Within r2SCAN, at 300 K with vibrations, Al2WN4 in I-42d, #122 is found to have a phonon-corrected volume V at 300 K from the r2SCAN meta-GGA of 11.97 Å³ per atom. Ni2TeS3 in P21, #4 was studied in r2SCAN+rVV10, at 300 K with vibrations, where its phonon-corrected volume V at 300 K from the r2SCAN meta-GGA equals 17.28 Å³ per atom. YAgO2 in R-3m, #166 was studied in r2SCAN, at 300 K with vibrations, where its phonon-corrected volume V at 300 K from the r2SCAN meta-GGA equals 16.60 Å³ per atom.